Calculated properties

r2SCAN+rVV10 shifted to the HSE06 gap gives RaThP2 [R-3m] a RI at 589 nm (polarization ⊥ c) of 3.31 and a n (E ∥ c, λ = 589 nm) of 3.00.
r2SCAN+rVV10 shifted to the HSE06 gap gives C8H8FNO2 [P21/c] a n(589 nm) at 10° from c of 1.68, a refractive index for 589 nm light polarised parallel to the b-axis of 1.70 and a refractive index at 589 nm nearly parallel to a* of 1.83.
r2SCAN shifted to the HSE06 gap + spin-orbit coupling predicts that KNaTl2I4 [P2/m] has a refractive index for 589 nm light polarised parallel to the b-axis of 2.20, a refractive index at 589 nm in a direction 3° from the a axis of 2.21 and a principal refractive index at 589 nm (axis nearly normal to the ab plane) of 2.24.
r2SCAN+rVV10 shifted to the HSE06 gap predicts that K4Ag2AsP [Amm2] has a refractive index for 589 nm light polarised parallel to the a-axis of 3.54, a refractive index for 589 nm light polarised parallel to the b-axis of 2.60 and a n (E ∥ c, λ = 589 nm) of 3.21.
r2SCAN+rVV10 shifted to the HSE06 gap predicts that PbBrCl [R-3m] has a RI at 589 nm (polarization ⊥ c) of 2.24 and a n (E ∥ c, λ = 589 nm) of 2.12.
r2SCAN+rVV10 shifted to the HSE06 gap predicts that Cs4TcSiS6 [P1] has a refractive index at 589 nm in a direction 11° from the a axis of 2.20, a n(589 nm) at 24° from c of 2.33 and a refractive index at 589 nm in a direction 45° from the b axis of 2.41.
r2SCAN shifted to the HSE06 gap gives KH2PO2 [C2/c] a n(589 nm) at 55° from c of 1.53, a refractive index for 589 nm light polarised parallel to the b-axis of 1.56 and a refractive index at 589 nm in a direction 28° from the a axis of 1.58.
r2SCAN+U shifted to the HSE06 gap predicts that monoclinic Li2MnO3 has a RI (λ = 589 nm, ⊥ ab plane) of 2.17, a refractive index for 589 nm light polarised parallel to the b-axis of 2.33 and a refractive index for 589 nm light polarised parallel to the a-axis of 2.34.